Calculations on scandium hafnium nitride (ScHf<sub>3</sub>N<sub>2</sub>) (P-3m1) with HSE yield a DOS near E<sub>F</sub> (about ±0.4 eV) of 0.520 states/eV per atom.
With HSE, we obtain for nickel vanadium oxide (NiVO<sub>4</sub>) (Cm) a computed E<sub>g</sub> (direct) of 1.60 eV.
Calculations on intermetallic La<sub>3</sub>Ni<sub>3</sub>Sn (P6<sub>3</sub>/m) with r²SCAN yield a n(Sn 5s) per atom summed over filled states of 1.5, a normalized first moment of the occupied Sn 5s projected density of states about E<sub>F</sub> of -6.90 eV, a n(Sn 5p) per atom summed over filled states of 3.0 and a normalized first moment of the occupied Sn 5p projected density of states about E<sub>F</sub> of -1.50 eV.
Calculations on intermetallic CaPt<sub>2</sub>AlSn (P4/nmm) with r²SCAN yield a n(Pt 5d) per atom summed over filled states of 9.1, a normalized first moment of the occupied Pt 5d projected density of states about E<sub>F</sub> of -3.80 eV, a n(Al 3p) per atom summed over filled states of 2.3, a normalized first moment of the occupied Al 3p projected density of states about E<sub>F</sub> of -3.55 eV, a n(Sn 5s) per atom summed over filled states of 1.5 and a normalized first moment of the occupied Sn 5s projected density of states about E<sub>F</sub> of -8.10 eV.
With r²SCAN, we obtain for barium gallium germanide (Ba<sub>3</sub>Ga<sub>2</sub>Ge<sub>2</sub>) (Immm) an elastic constant C<sub>44</sub> of 21.5 GPa, an elastic constant C<sub>55</sub> of 15.0 GPa and an elastic constant C<sub>66</sub> of 34.5 GPa.
With r²SCAN, we obtain for Se substituting for Sb in K4Cu2SbBi (Amm2) (1 in 4) (remark: doubtful) a net magnetic moment of the simulation cell (spin only) of 0.496 μ_B and a largest local spin magnetic moment μ<sub>spin</sub> of 0.015 μ_B.
Calculations on Mg<sub>3</sub>PCl<sub>3</sub> (Pm) with HSE yield a mean atomic volume of 27.8 Å³ per atom.
Calculations on Li on Mg's site in Mg2SnSiP4 (I-4) (site 2c at 0 0.5 0.25) with r2SCAN with HSE06 band edges (remark: further charges may be stable) yield a (0/−1) charge transition level above the VBM of 0.51 eV and a (0/−1) charge transition level below the CBM of 1.83 eV.
Calculations on calcium vanadium nitride (Ca<sub>3</sub>VN<sub>3</sub>) (Cmcm) with r2SCAN, Reuss's bound at 300 K yield a r2SCAN Reuss-averaged bulk modulus at room temperature of 90.1 GPa.
Calculations on SnCd<sub>3</sub>SeTe<sub>3</sub> (R3m) with r²SCAN yield a mean atomic volume of 36.1 Å³ per atom.
With r2SCAN+rVV10, we obtain for cesium cobalt selenide (Cs<sub>7</sub>Co<sub>4</sub>Se<sub>8</sub>) (C2/c) a mean atomic volume of 33.7 Å³ per atom.
Calculations on bismuth titanium tungsten oxide (BiTiWO<sub>6</sub>) (F-43m) with r²SCAN yield a polarised reflectance contrast ΔR at 633 nm of 0 points, an avg. imaginary dielectric constant from band-to-band transitions (800–2500 nm) of 4.7, a mean absorption cross section per unit volume of a small sphere in water at wavelengths from 700 to 1350 nm of 32.0 μm² per μm³ and a mean absorption cross section per unit volume of a small sphere in water at wavelengths from 400 to 700 nm of 3.4 μm² per μm³.
With r2SCAN+U+rVV10, we obtain for C<sub>4</sub>H<sub>8</sub>CuN<sub>2</sub>O<sub>6</sub> (P2<sub>1</sub>/c) an energy above hull (E<sub>hull</sub>) of 151 meV per atom and a theoretical density of 1.88 g/cm3.
With r²SCAN, we obtain for GaAl7O12 (R-3) an electron-phonon contribution to the band gap temperature coefficient at room temperature (fixed lattice) of -0.57 meV/K, a fixed-lattice el-ph contribution to ΔE<sub>g</sub>(ZPR) of -709 meV and an electron-phonon renormalization of the band gap at room temperature (fixed lattice) of -780 meV.
Calculations on vanadium tungsten sulfide (V<sub>3</sub>WS<sub>6</sub>) (P6<sub>3</sub>22) with r²SCAN yield a V–S nearest-neighbor distance of 2.36 angstrom and a W–S nearest-neighbor distance of 2.40 angstrom.
With r²SCAN, we obtain for Ca3Ni8In4 (P63mc) an Im ε<sub>inter</sub> at ħω = 0.5 eV of 90, an Im ε<sub>inter</sub> at ħω = 0.75 eV of 49, an Im ε<sub>inter</sub> at ħω = 1 eV of 40, an Im ε<sub>inter</sub> at ħω = 1.25 eV of 33, an Im ε<sub>inter</sub> at ħω = 1.5 eV of 27 and an Im ε<sub>inter</sub> at ħω = 2 eV of 16.
Calculations on Ca3AgGa3 (C2/m) with r²SCAN yield an orbital-resolved DOS at E<sub>F</sub> for Ca 3d (eV⁻¹ per Ca atom) of 0.51, an orbital-resolved DOS at E<sub>F</sub> for Ag 4d (eV⁻¹ per Ag atom) of 0.079, an orbital-resolved DOS at E<sub>F</sub> for Ga 4s (eV⁻¹ per Ga atom) of 0.035 and an orbital-resolved DOS at E<sub>F</sub> for Ga 4p (eV⁻¹ per Ga atom) of 0.93.
Calculations on CoCO3 (Pnma) with r2SCAN+U yield an elastic constant C<sub>44</sub> of 85.1 GPa, an elastic constant C<sub>55</sub> of 49.7 GPa and an elastic constant C<sub>66</sub> of 42.1 GPa.
Calculations on Ni3(SeO3)3·H2O (P-1) with r2SCAN+U yield a n(O 2p) per atom summed over filled states of 5.0 and an occupied O 2p band center relative to the valence band maximum of -3.31 eV.
With r²SCAN, we obtain for intermetallic Yb<sub>2</sub>CoIr<sub>3</sub> (R-3m) a N(E<sub>F</sub>) including spin-orbit coupling of 2.63 per eV per atom.
With HSE, we obtain for Tl2MnSb2S6 (C2/m) a computed band gap E<sub>g</sub> of 0.00 eV.
Calculations on erbium nickel neptunium oxide (ErNiNpO<sub>6</sub>) (P-31c) with HSE (remark: 4f levels left out) yield a computed E<sub>g</sub> (direct) of 2.54 eV and a computed SOC-corrected band gap of 2.29 eV.
With r²SCAN, we obtain for Y2RuAl (P4/mmm) a spectral reflectance R(λ) at 450 nm of 51 %, a spectral reflectance R(λ) at 550 nm of 49 %, a spectral reflectance R(λ) at 633 nm of 53 % and a spectral reflectance R(λ) at 650 nm of 54 %.
With r2SCAN+rVV10, we obtain for calcium lanthanum nitride (CaLaN<sub>4</sub>) (P4/mmm) a mean atomic volume of 13.7 Å³ per atom.
With r2SCAN with HSE06 band edges, we obtain for the CoSi/GaP(110) interface (remark: this method failed a lab check: a barrier's change between two contacts on one III–V crystal; this method failed a lab check: a barrier's change between two nitrides or other such compounds on Si or Ge) a barrier height Φ<sub>Bn</sub> of 1.28 eV and a barrier height Φ<sub>Bp</sub> of 0.95 eV.
Calculations on BaGeN<sub>2</sub> (Cmce) (evaluated at temperature T = 300 K) with r²SCAN yield a cutoff frequency for 50% of the phonon heat transport in 100 nm grains of 70 cm^-1 and a cutoff frequency for 90% of the phonon heat transport in 100 nm grains of 381 cm^-1.
Calculations on C18H16N2O2 (P-1) with r2SCAN+rVV10 yield a formation energy per atom of -0.10 eV per atom.
Calculations on the (11-1) surface plane of vanadium telluride (V<sub>2</sub>Te<sub>9</sub>) (C2/c) (Te-terminated, with Te and Te beneath) with r2SCAN+rVV10 yield a surface energy per unit area of 0.19 J/m2.
With r²SCAN, we obtain for intermetallic ZrMn<sub>4</sub>Ga<sub>8</sub> (I4/mmm) a theoretical density of 7.40 g/cm3, a decomposition energy (negative if stable) of 83 meV per atom, a crystal binding energy relative to isolated atoms of 3.41 eV per atom and a total density of states (TDOS) at E<sub>F</sub> of 0.53 per eV per atom.
Calculations on Rb<sub>2</sub>Co(H<sub>2</sub>P<sub>2</sub>O<sub>7</sub>)<sub>2</sub>·2H<sub>2</sub>O (P-1) with r2SCAN+U yield an average Bader charge of Rb of 0.91 e, an average Bader charge of Co of 1.51 e, an average Bader charge of H of 0.66 e, an average Bader charge of P of 3.87 e and an average Bader charge of O of -1.50 e.
Calculations on CeYSe3 (Cmcm) with r2SCAN+rVV10 yield an electron effective mass along a of 0.37 mₑ, an effective electron mass in the c direction of 0.84 mₑ and an effective electron mass in the b direction of 0.85 mₑ.
Calculations on La2Co (Pnma) with r²SCAN yield a CIELAB lightness of 80, a CIELAB a* of -1, a CIELAB b* of -2 and a metric chroma C*<sub>ab</sub> of 2.